Simulation summary

Sn<sub>3</sub>GeSi<sub>3</sub> (Cm, #8) by PBEsol => volume of the unit cell (Z = 4) 728.7 Å³
CaSnSb<sub>2</sub>O<sub>8</sub> (Cmmm, #65) by MACE-MPA-0 (machine-learned potential) => cell volume V 309.4 Å³, number of atoms in the cell 24, volume per atom 12.89 Å³
Ru<sub>2</sub>GeSi (Pmn2<sub>1</sub>, #31) by MACE-MPA-0 (machine-learned potential) => volume of the unit cell (8 atoms) 115.2 Å³
Ta<sub>3</sub>Si (I4/mmm, #139) by N12 => unit cell volume 132.8 Å³, number of atoms in the cell 8
Si2CGe (R3m) by PBE => volume of the conventional unit cell (hexagonal axes, 12 atoms) 194.7 Å³, volume per atom 16.23 Å³
Ni<sub>4</sub>BiSb<sub>3</sub> (P-6m2, #187) by r2SCAN => conventional cell volume (8 atoms) 141.3 Å³
MnCoAs (P4/nmm) by LDA => unit cell volume (Z = 2) 72.24 Å³
Mg<sub>2</sub>RhGe (F-43m, #216) by r2SCAN => volume of the unit cell (Z = 4) 250.1 Å³, volume per atom 15.63 Å³
scheelite-type barium molybdate by PBE0 => cell volume 404.2 Å³, number of formula units Z 4
Hf<sub>2</sub>CS MAX phase by r2SCAN => unit cell volume (8 atoms) 118.8 Å³
Pb2SrIrO6 (Fm-3m) by MACE-MPA-0 (machine-learned potential) => cell volume V 633.1 Å³, number of formula units Z 4
Cd<sub>4</sub>SeTe<sub>3</sub> (Amm2, #38) by LDA => unit cell volume 511.8 Å³, number of formula units Z 2, volume per atom 31.99 Å³
C<sub>14</sub>H<sub>14</sub>ClN<sub>3</sub>O (P-1, #2) by r2SCAN+rVV10 => volume of the conventional unit cell 627.0 Å³, number of atoms in the cell 66
In2O3 (P-3m1) by r2SCAN+D4 => volume of the unit cell 61.22 Å³, number of atoms in the cell 5
TmSeO3Cl (Pnma) by r2SCAN => cell volume V (24 atoms) 433.1 Å³
face-centered cubic iridium by PBEsol => unit cell volume 56.23 Å³, number of atoms in the cell 4
Au<sub>2</sub>Zn<sub>2</sub>Al (Cmc2<sub>1</sub>, #36) by r2SCAN => unit-cell volume (20 atoms) 327.2 Å³, volume per atom 16.36 Å³
V<sub>2</sub>WPd<sub>12</sub> (I4/m, #87) by BEEF-vdW => conventional cell volume 456.5 Å³, number of formula units Z 2
TlEu<sub>6</sub>Ag<sub>3</sub>Te<sub>14</sub> (P6<sub>3</sub>/mcm, #193) by r2SCAN+rVV10 => volume of the conventional unit cell (48 atoms) 1489 Å³
FeCo4Al3 (Im-3m) by r2SCAN => unit-cell volume 180.5 Å³, number of formula units Z 2, volume per atom 11.28 Å³
NaLi2F6 (C2/m) by r2SCAN+rVV10 => volume of the unit cell (Z = 4) 395.3 Å³, volume per atom 10.98 Å³
Sr<sub>2</sub>PtAl<sub>3</sub> (P6<sub>3</sub>/mmc, #194) by r2SCAN => cell volume V (12 atoms) 265.0 Å³
AgSn (Amm2, #38) by PBEsol => unit cell volume (Z = 6) 268.7 Å³, volume per atom 22.39 Å³
CuCd<sub>2</sub>AlS<sub>4</sub> (I-4, #82) by r2SCAN => cell volume 345.0 Å³, number of formula units Z 2, volume per atom 21.56 Å³
WNF (Pbam) by r2SCAN => unit cell volume (Z = 4) 158.4 Å³, volume per atom 13.20 Å³
YPdGa<sub>2</sub> (R-3m, #166) by WC => conventional cell volume (hexagonal axes) 226.6 Å³, number of formula units Z 3
HfSc<sub>2</sub>Mn<sub>3</sub>Ge<sub>3</sub> (Amm2, #38) by PET-OMat-S (machine-learned potential) => unit cell volume (Z = 2) 292.6 Å³, volume per atom 16.25 Å³
MgPb (Pmma, #51) by PBEsol => unit cell volume (Z = 2) 100.9 Å³, volume per atom 25.21 Å³
carbon tetrabromide (Cmc2<sub>1</sub>, #36) by rev-vdW-DF2 => cell volume V 614.3 Å³, number of atoms in the cell 20
Nb<sub>3</sub>SbS<sub>6</sub> (P6<sub>3</sub>22, #182) by r2SCAN => unit cell volume (20 atoms) 407.0 Å³
ScInAl2O6 (Cm) by PBEsol => cell volume V (Z = 2) 212.4 Å³
TlAlPSb (Pmm2) by r2SCAN => unit cell volume (8 atoms) 226.8 Å³